Simulation summary

HSE06 gives the (110) surface of NaCaMn2(HPO4)2(PO4) (space group C2/c, no. 15) (outermost layer O, subsurface NaMnO, from the bulk band edges) a surface ionization potential of 5.8 eV. r²SCAN+rVV10 predicts that the (10-10) surface of Ba2CaTe3 (space group P-3m1) (ending in BaTe over CaTe, from the bulk band edges) has a surface ionization potential of 5.0 eV. r²SCAN+rVV10 predicts that the (10-10) surface of antarcticite (CaCl2·6H2O) (outermost layer H, subsurface ClH2, from the bulk band edges) has a surface ionization potential of 7.1 eV. r²SCAN+rVV10 predicts that a CsCl-type barium selenide(111) slab (outermost layer half a plane of Se, subsurface Ba, from the bulk band edges) has a surface ionization potential of 4.5 eV. Experimentally, BaSe (cubic, Fm-3m) has a surface ionisation energy of 4.7 eV (298 K, photoelectric threshold). HSE06 gives an yttrium oxycyanamide(0001) slab (space group P63/mmc, no. 194) (outermost layer O, subsurface Y, from the bulk band edges) a surface ionization potential of 6.8 eV. r2SCAN predicts that a ZnBeAlPN4(010) slab (space group Pc, no. 7) has a surface ionization potential of 5.5 eV. r2SCAN gives an Ag2ScInS4(110) slab (space group Imma, no. 74) a surface ionization potential of 5.6 eV. HSE06 gives a Zn2Ni3O8(110) slab (space group C2/m, no. 12) (outermost layer O, subsurface O and Zn, from the bulk band edges) a surface ionization potential of 8.2 eV. r2SCAN predicts that a NiTaO4(110) slab (space group P2/c, no. 13) has a surface ionization potential of 6.6 eV. HSE06 predicts that the (21-1) surface of LuYO3 (space group C2) (ending in 3 O over 6 O, from the bulk band edges) has a surface ionization potential of 6.9 eV. r²SCAN+rVV10 gives a Na2LaSb4O12Br(0001) slab (space group R-3, no. 148) a surface ionization potential of 6.7 eV. r2SCAN gives a LiAl(SeO4)2(001) slab (space group C2/m, no. 12) a surface ionization potential of 7.5 eV. HSE06 gives a C18H28Cl4N4O10S2Zn(100) slab (space group P-1, no. 2) (outermost layer H, subsurface H (out of CH2), half a plane of H, C, CH (out of CH2) and H, from the bulk band edges) a surface ionization potential of 6.2 eV. r2SCAN predicts that a La3GaO6(110) slab (space group Cmc21, no. 36) has a surface ionization potential of 5.0 eV. r2SCAN predicts that a (100) surface slab of CsAgBr2 (about 10 Å thick, with Cu for the outermost Ag) has an ionization potential of 4.8 eV. r2SCAN predicts that the (110) surface of AgCuGa2Se4 (space group I-4) (ending in AgGaSe2 over Se, from the bulk band edges) has a surface ionization potential of 5.3 eV.